Calculated properties

crystal & symmetry & case & functional & Sommerfeld coefficient [mJ/(mol K²)] \\
\hline
MnFe$_3$Ni & #160 & - & PBEsol+DMFT & 35.625 \\
NiCuAg$_5$Zn & #47 & - & PBEsol+DMFT & 11.496 \\
Co5NiAl2 & Amm2 & - & PBEsol+DMFT & 61.304 \\
VRh$_4$Pt$_4$ & #139 & - & PBEsol+DMFT & 19.431 \\
Co$_6$PtGe$_4$ & #156 & - & PBEsol+DMFT & 61.19 \\
Ru$_3$Co$_4$Ga & #123 & on the lattice of Fe3Co4Ga & PBEsol+DMFT & 82.08 \\
Co$_3$Ag$_2$Cu$_2$ & #8 & - & PBEsol+DMFT & 106.96 \\
Nb$_2$WB$_6$ & #166 & - & PBEsol+DMFT & 9.009 \\
HfNbSi2C4 & P3m1 & - & PBEsol+DMFT & 8.584 \\
Ti$_2$CuAl$_3$ & #194 & - & PBEsol+DMFT & 17.214 \\
Y$_2$Pd$_2$In & - & slab cut parallel to the (100) plane, about 8 Å thick & PBEsol+DMFT & 6.185 \\
SrMn$_2$Al$_9$ & #191 & - & PBEsol+DMFT & 72.28 \\
La4CuO7 & C2/m & - & PBEsol+DMFT & 2.50 \\
hexagonal nickel monoselenide (NiSe) & #194 & - & PBEsol+DMFT & 4.086 \\
CaRh$_2$GeP & #107 & - & PBEsol+DMFT & 6.980 \\
WRu$_5$Al$_4$ & #123 & - & PBEsol+DMFT & 19.78 \\
TbNiAl$_2$ & #63 & (001) surface, 3.4 Å film & PBEsol+DMFT & 8.268 \\
Fe$_4$ZnGa$_3$ & #166 & -1.6% uniaxial strain along [1-100] & PBEsol+DMFT & 76.080 \\
TiInNi$_2$O$_6$ & #146 & - & PBEsol+DMFT & 66.37 \\
Ti$_2$AgAl$_3$ & #65 & (010) surface, 6.2 Å film & PBEsol+DMFT & 20.244 \\
YRu & #166 & - & PBEsol+DMFT & 4.296 \\
LaCoSi & #129 & - & PBEsol+DMFT & 10.251 \\
In$_3$Ag$_2$Co$_2$Sb$_3$ & #156 & - & PBEsol+DMFT & 15.31 \\
FeCoSb4 & P2/m & (110) surface, 8.4 Å film & PBEsol+DMFT & 17.118 \\